Computed values

Calculations on Cuᵢ in orthorhombic silver(III) oxide (Ag₂O₃) [Fdd2] (chemical potential limit: equilibrium with host decomposition phases) with r²SCAN with HSE06 band edges yield a formation energy E_f of the defect with charge 0 for a Fermi level at the top of the valence band of 1.47 eV.

Calculations on Ag_{Cd} in wurtzite cadmium selenide (at the defect's most favorable μ limit) with r²SCAN+rVV10 with HSE06 band edges (remark: further charges may be stable) yield a formation energy E_f of the defect with charge 0 for a Fermi level at the top of the valence band of 0.80 eV and a formation energy E_f of the defect with charge -1 for a Fermi level at the top of the valence band of 1.44 eV.

With r²SCAN+rVV10 with HSE06 band edges, we obtain for a vanadium atom occupying a tin lattice site in tetragonal MgHgSn₂P₄ [I4̄] (2d position, fractional coordinates 0, 0.5, 0.75, optimal growth conditions for forming this defect) a formation energy E_f of the defect with charge +1 for a Fermi level at the top of the valence band of 1.50 eV, a formation energy E_f of the defect with charge 0 for a Fermi level at the top of the valence band of 1.78 eV, a formation energy E_f of the defect with charge -1 for a Fermi level at the top of the valence band of 2.54 eV and a formation energy E_f of the defect with charge -2 for a Fermi level at the top of the valence band of 4.57 eV.

Calculations on Al_{Mg} in trigonal Mg₂In₂Se₅ [P3̄m1] (at the defect's most favorable μ limit) with r²SCAN+rVV10 with HSE06 band edges yield a formation energy E_f of the defect with charge +1 for a Fermi level at the top of the valence band of -1.03 eV and a formation energy E_f of the defect with charge 0 for a Fermi level at the top of the valence band of 0.40 eV.

With r²SCAN with HSE06 band edges, we obtain for B_{Sn} in orthorhombic Sr₂Sn [Pnma] (at the defect's most favorable μ limit) a formation energy E_f of the defect with charge +1 for a Fermi level at the top of the valence band of 2.73 eV, a formation energy E_f of the defect with charge 0 for a Fermi level at the top of the valence band of 2.39 eV and a formation energy E_f of the defect with charge -1 for a Fermi level at the top of the valence band of 2.89 eV.

Calculations on N on O's site in BaCa2Si3O9 [P-1] (site 2i at 0.14 0.86 0.35, in the growth that favours it most) with r²SCAN with HSE06 band edges yield a formation energy E_f of the defect with charge +2 for a Fermi level at the top of the valence band of 0.46 eV, a formation energy E_f of the defect with charge 0 for a Fermi level at the top of the valence band of 2.16 eV and a formation energy E_f of the defect with charge -1 for a Fermi level at the top of the valence band of 4.27 eV.

With r²SCAN with HSE06 band edges, we obtain for Zn_{Ba} in orthorhombic BaZn₂O₃ [Immm] (at the defect's most favorable μ limit) (remark: further charges may be stable) a formation energy E_f of the defect with charge 0 for a Fermi level at the top of the valence band of 1.93 eV, a formation energy E_f of the defect with charge -1 for a Fermi level at the top of the valence band of 4.69 eV and a formation energy E_f of the defect with charge -2 for a Fermi level at the top of the valence band of 7.44 eV.

Calculations on V_{Ag} in rhombohedral K₃Ag₃As₂ [R3̄m] (at the defect's most favorable μ limit) with r²SCAN+rVV10 with HSE06 band edges yield a formation energy E_f of the defect with charge +2 for a Fermi level at the top of the valence band of 0.95 eV, a formation energy E_f of the defect with charge +1 for a Fermi level at the top of the valence band of 0.68 eV, a formation energy E_f of the defect with charge 0 for a Fermi level at the top of the valence band of 1.16 eV and a formation energy E_f of the defect with charge -1 for a Fermi level at the top of the valence band of 1.94 eV.

Calculations on Hᵢ in scheelite lanthanum niobate (at the defect's most favorable μ limit) with r²SCAN with HSE06 band edges (remark: further charges may be stable) yield a formation energy E_f of the defect with charge +1 for a Fermi level at the top of the valence band of -1.90 eV, a formation energy E_f of the defect with charge 0 for a Fermi level at the top of the valence band of 2.48 eV and a formation energy E_f of the defect with charge -1 for a Fermi level at the top of the valence band of 6.01 eV.

Calculations on B_{Ga} in ZB gallium arsenide (at the defect's most favorable μ limit) with r²SCAN with HSE06 band edges yield a formation energy E_f of the defect with charge 0 for a Fermi level at the top of the valence band of 1.05 eV and a formation energy E_f of the defect with charge -1 for a Fermi level at the top of the valence band of 3.06 eV.

Calculations on Mg_{In} in rhombohedral In₂(CN₂)₃ [R3̄c] (chemical potential limit: equilibrium with host decomposition phases) with r²SCAN with HSE06 band edges (remark: further charges may be stable) yield a formation energy E_f of the defect with charge 0 for a Fermi level at the top of the valence band of 1.92 eV and a formation energy E_f of the defect with charge -1 for a Fermi level at the top of the valence band of 2.78 eV.

Calculations on F_{O} in tetragonal praseodymium oxytelluride (Pr₂O₂Te) [I4/mmm] (at the defect's most favorable μ limit) with r²SCAN with HSE06 band edges yield a formation energy E_f of the defect with charge +1 for a Fermi level at the top of the valence band of -1.90 eV and a formation energy E_f of the defect with charge 0 for a Fermi level at the top of the valence band of 0.38 eV.

Calculations on Si on Ga's site in GaAlF6 [R-3] (in the growth that favours it most) with r²SCAN with HSE06 band edges (remark: further charges may be stable) yield a formation energy E_f of the defect with charge +1 for a Fermi level at the top of the valence band of -5.19 eV and a formation energy E_f of the defect with charge 0 for a Fermi level at the top of the valence band of 2.08 eV.

With r²SCAN with HSE06 band edges, we obtain for F on O's site in La3SbO3 [C2/m] (site 4i at 0.31 0 0.59, in the growth that favours it most) a formation energy E_f of the defect with charge -1 for a Fermi level at the top of the valence band of 1.45 eV.

With r²SCAN with HSE06 band edges, we obtain for V_{Sr} in tetragonal strontium lanthanum gallate (SrLaGaO₄) [I4mm] (at the defect's most favorable μ limit) (remark: further charges may be stable) a formation energy E_f of the defect with charge +2 for a Fermi level at the top of the valence band of 3.57 eV, a formation energy E_f of the defect with charge +1 for a Fermi level at the top of the valence band of 2.66 eV, a formation energy E_f of the defect with charge 0 for a Fermi level at the top of the valence band of 3.78 eV, a formation energy E_f of the defect with charge -1 for a Fermi level at the top of the valence band of 4.80 eV and a formation energy E_f of the defect with charge -2 for a Fermi level at the top of the valence band of 6.20 eV.

Calculations on Sn vacancy in alpha-SnS [Pnma] (in the growth that favours it most) with r²SCAN+rVV10 with HSE06 band edges (remark: further charges may be stable) yield a formation energy E_f of the defect with charge -2 for a Fermi level at the top of the valence band of 1.85 eV.

With r²SCAN+rVV10 with HSE06 band edges, we obtain for Ba_{Cs} in monoclinic Cs₃Tb₂DyS₆ [C2/m] (4g site at (0, 0.33, 0), under growth conditions most favorable to the defect) a formation energy E_f of the defect with charge +1 for a Fermi level at the top of the valence band of -1.96 eV and a formation energy E_f of the defect with charge 0 for a Fermi level at the top of the valence band of 0.99 eV.

Calculations on Zn on Sr's site in Sr2ZnPdO5 [Cmc21] (site 4a at 0 0.1 0, in equilibrium with the phases into which the crystal would decompose) with r²SCAN with HSE06 band edges yield a formation energy E_f of the defect with charge 0 for a Fermi level at the top of the valence band of 0.61 eV.

With r²SCAN+rVV10 with HSE06 band edges, we obtain for N on Se's site in Ag2InGaSe4 [I-4] (in the growth that favours it most) a formation energy E_f of the defect with charge +1 for a Fermi level at the top of the valence band of 3.86 eV, a formation energy E_f of the defect with charge 0 for a Fermi level at the top of the valence band of 3.15 eV and a formation energy E_f of the defect with charge -1 for a Fermi level at the top of the valence band of 3.50 eV.

Calculations on O on Si's site in Ca3SiO [Pnma] (in the growth that favours it most) with r²SCAN with HSE06 band edges (remark: further charges may be stable) yield a formation energy E_f of the defect with charge +1 for a Fermi level at the top of the valence band of 2.16 eV and a formation energy E_f of the defect with charge 0 for a Fermi level at the top of the valence band of 2.55 eV.

Calculations on Li on Zn's site in Y2ZnSe4 [Fd-3m] (in the growth that favours it most) with r²SCAN+rVV10 with HSE06 band edges yield a formation energy E_f of the defect with charge 0 for a Fermi level at the top of the valence band of 0.86 eV and a formation energy E_f of the defect with charge -1 for a Fermi level at the top of the valence band of 0.91 eV.

With r²SCAN with HSE06 band edges, we obtain for Ca_{Rb} in scheelite-type rubidium periodate (chemical potential limit: equilibrium with host decomposition phases) (remark: further charges may be stable) a formation energy E_f of the defect with charge +1 for a Fermi level at the top of the valence band of -2.10 eV.

Calculations on Se vacancy in trigonal Se [P3121] (in the growth that favours it most) with r²SCAN+rVV10 with HSE06 band edges (remark: From another starting structure this defect rearranged the whole cell, so a lower form exists, its energies are upper limits, and its levels may be wrong) yield a formation energy E_f of the defect with charge +2 for a Fermi level at the top of the valence band of 1.24 eV, a formation energy E_f of the defect with charge +1 for a Fermi level at the top of the valence band of 1.17 eV, a formation energy E_f of the defect with charge 0 for a Fermi level at the top of the valence band of 1.38 eV, a formation energy E_f of the defect with charge -1 for a Fermi level at the top of the valence band of 1.88 eV and a formation energy E_f of the defect with charge -2 for a Fermi level at the top of the valence band of 2.92 eV.

With r²SCAN with HSE06 band edges, we obtain for Na_{Ca} in orthorhombic calcium diselenite (CaSe₂O₅) [Pbca] (at the defect's most favorable μ limit) a formation energy E_f of the defect with charge +2 for a Fermi level at the top of the valence band of 0.62 eV, a formation energy E_f of the defect with charge 0 for a Fermi level at the top of the valence band of 1.09 eV and a formation energy E_f of the defect with charge -1 for a Fermi level at the top of the valence band of 2.26 eV.

Calculations on Mg_{Y} in X2-yttrium orthosilicate [C2/c] (8f position, fractional coordinates 0.14, 0.12, 0.84, synthesis conditions most favouring the defect) with r²SCAN with HSE06 band edges (remark: further charges may be stable) yield a formation energy E_f of the defect with charge +3 for a Fermi level at the top of the valence band of 0.23 eV, a formation energy E_f of the defect with charge +2 for a Fermi level at the top of the valence band of -0.22 eV, a formation energy E_f of the defect with charge +1 for a Fermi level at the top of the valence band of 0.82 eV, a formation energy E_f of the defect with charge 0 for a Fermi level at the top of the valence band of 1.70 eV and a formation energy E_f of the defect with charge -1 for a Fermi level at the top of the valence band of 3.37 eV.

With r²SCAN with HSE06 band edges, we obtain for Cl on O's site in Zn2SiO4 [I-42d] (in the growth that favours it most) a formation energy E_f of the defect with charge +1 for a Fermi level at the top of the valence band of -1.24 eV and a formation energy E_f of the defect with charge 0 for a Fermi level at the top of the valence band of 3.44 eV.

Calculations on Mg on La's site in LaCuOSe [P4/nmm] (in the growth that favours it most) with r²SCAN with HSE06 band edges yield a formation energy E_f of the defect with charge 0 for a Fermi level at the top of the valence band of 1.51 eV and a formation energy E_f of the defect with charge -1 for a Fermi level at the top of the valence band of 1.55 eV.

With r²SCAN with HSE06 band edges, we obtain for Brᵢ in cubic LiSr₂(CN₂)Br₃ [Fd3̄m] (at the defect's most favorable μ limit) a formation energy E_f of the defect with charge +1 for a Fermi level at the top of the valence band of 3.06 eV, a formation energy E_f of the defect with charge 0 for a Fermi level at the top of the valence band of 4.28 eV and a formation energy E_f of the defect with charge -1 for a Fermi level at the top of the valence band of 5.50 eV.

With r²SCAN with HSE06 band edges, we obtain for V_{O} in rhombohedral tricalcium tungstate (Ca₃WO₆) [R3̄] (18f position, fractional coordinates 0.03, 0.19, 0.4, synthesis conditions most favouring the defect) (remark: further charges may be stable) a formation energy E_f of the defect with charge +2 for a Fermi level at the top of the valence band of -4.88 eV, a formation energy E_f of the defect with charge +1 for a Fermi level at the top of the valence band of -1.52 eV and a formation energy E_f of the defect with charge 0 for a Fermi level at the top of the valence band of 2.59 eV.

Calculations on Oᵢ in monoclinic HgCdO₂ [C2/m] (chemical potential limit: equilibrium with host decomposition phases) with r²SCAN with HSE06 band edges (remark: The perfect crystal gains by a distortion that a defect or a carrier set off in the larger supercell, so it is probably unstable at 0 K, and these numbers are for the undistorted form) yield a formation energy E_f of the defect with charge +1 for a Fermi level at the top of the valence band of 2.45 eV, a formation energy E_f of the defect with charge 0 for a Fermi level at the top of the valence band of 2.34 eV, a formation energy E_f of the defect with charge -1 for a Fermi level at the top of the valence band of 4.33 eV and a formation energy E_f of the defect with charge -2 for a Fermi level at the top of the valence band of 6.32 eV.

Calculations on Ge_{Mg} in monoclinic Mg₂Ge₃O₈ [C2/m] (at the defect's most favorable μ limit) with r²SCAN with HSE06 band edges (remark: further charges may be stable) yield a formation energy E_f of the defect with charge +2 for a Fermi level at the top of the valence band of -5.15 eV, a formation energy E_f of the defect with charge +1 for a Fermi level at the top of the valence band of -1.40 eV and a formation energy E_f of the defect with charge 0 for a Fermi level at the top of the valence band of 2.02 eV.

Calculations on Mgᵢ in norsethite barium magnesium carbonate [R3̄c] (at the defect's most favorable μ limit) with r²SCAN with HSE06 band edges (remark: further charges may be stable) yield a formation energy E_f of the defect with charge +2 for a Fermi level at the top of the valence band of -2.11 eV, a formation energy E_f of the defect with charge +1 for a Fermi level at the top of the valence band of 1.58 eV and a formation energy E_f of the defect with charge 0 for a Fermi level at the top of the valence band of 5.51 eV.